| Compound | Symmetry | System | Theory | Result |
|---|---|---|---|---|
| Y₄NbV₃Si₄ | I4̄2m | - | DFT-PBEsol | lowest zone-center optical phonon frequency (negative if imaginary) 118.0 cm^-1 |
| LaCuO₂ | P6₃/mmc | - | r2SCAN+D3(BJ)-ATM | lowest zone-center optical phonon frequency (negative if imaginary) 29.17 cm^-1; average high-frequency dielectric constant 4.583; mean long-wavelength refractive index 2.141; refractive index difference n_e − n_o -0.136 |
| FeB | P6̄m2 | +1.5% biaxial strain in the (11-20) plane | PET-OMAD-S (machine-learned potential) | lowest zone-center optical phonon frequency (negative if imaginary) 507.2 cm^-1 |
| InGa2P3 | Cmc21 | - | DFT-PBEsol | lowest zone-center optical phonon frequency (negative if imaginary) 51.22 cm^-1; orientation-averaged phonon thermal conductivity at 300 K 42.63 W/m-K; average κ_L at 300 K (isotopically pure) 43.99 W/m-K |
| NiAgCu₂ | P4mm | - | MACE-MPA-0 (machine-learned potential) | lowest zone-center optical phonon frequency (negative if imaginary) 96.79 cm^-1 |
| V₆ZnAu | Pm3̄ | - | DFT-PBEsol | lowest zone-center optical phonon frequency (negative if imaginary) 116.7 cm^-1 |
| orthorhombic Ag₃Sn | - | - | MACE-MPA-0 (machine-learned potential) | lowest zone-center optical phonon frequency (negative if imaginary) 53.14 cm^-1 |
| KGaSiS4 | I-4 | - | DFT-HSE06 | lowest zone-center optical phonon frequency (negative if imaginary) 78.34 cm^-1 |